When a neutral Al vacancy (next to 3 P and 1 Sb) in Al2PSb (space group R3m) (72-atom cell, from the pure elements) is calculated with r2SCAN+D3(BJ) (remark: doubtful: it includes the strain energy of another functional's geometry), the defect formation energy is 3.43 eV.

We ran r2SCAN+SOC on a neutral Nb vacancy (next to 4 Nb and 4 Ta) in Ta3Nb8 (space group C2/m) (33-atom cell, Ta-rich) (remark: doubtful: it includes the strain energy of another functional's geometry) and found that its defect formation energy is 3.02 eV.

When a neutral silver-site vacancy (VAg) in AgZnPO4 (space group P21/c) (Ag-rich) is calculated with r²SCAN, the defect formation energy is 1.24 eV.

When neutral antisite cobalt on the zinc sublattice (CoZn) in ScCo4Zn (space group F-43m) (pure-element reservoirs, 24-atom supercell) is calculated with r2SCAN+rVV10 (remark: doubtful: it includes the strain energy of another functional's geometry), the defect formation energy is 0.50 eV.

We ran LDA on a neutral Ca vacancy in CaTl2O4 (space group Cmcm) (42-atom cell, from the pure elements) (remark: doubtful: it includes the strain energy of another functional's geometry) and found that its defect formation energy is 9.37 eV.

We ran PBEsol on neutral lithium in an interstitial position (Li_{i}) in In2Ga5Sb7 (space group P1) (pure-element reservoirs, 28-atom supercell) (remark: doubtful) and found that its defect formation energy is -0.30 eV.

When a neutral Cu vacancy (4-fold site) in Ca2LaCu4Si4 (space group Immm) (33-atom cell, from the pure elements) is calculated with PBEsol, the defect formation energy is 1.27 eV.

We ran r²SCAN on a neutral manganese-site vacancy (VMn) in Heusler Co2MnSi (Mn-rich) (remark: ends as Co on Mn's site beside a vacancy of Co) and found that its defect formation energy is 2.09 eV.

When a neutral Sn vacancy in AgSnBi (space group R-3m) (24-atom cell, from the pure elements) is calculated with vdW-DF-cx (remark: doubtful: it includes the strain energy of another functional's geometry), the defect formation energy is 1.45 eV.

We ran r²SCAN on a neutral titanium-site vacancy (VTi) in tetragonal SrTiO3 (Ti-rich) and found that its defect formation energy is 14.23 eV.

When a neutral In vacancy in In4Te3 (space group Pnnm) (site 4g at 0.11 0.43 0, In-rich) is calculated with r2SCAN+rVV10, the defect formation energy is 0.44 eV.

When neutral antisite nickel on the gold sublattice (NiAu) in Ni3AuC (space group Pm-3m) (pure-element reservoirs, 35-atom supercell) is calculated with MACE-MPA-0 (machine-learned potential), the defect formation energy is 0.23 eV.